Within HSE06 hybrid DFT, Li2SiAs2 (Fdd2) (carriers: both) is found to have a least vertical distance from the holes' band to the next, near its edge, in HSE06 of 0.15 eV.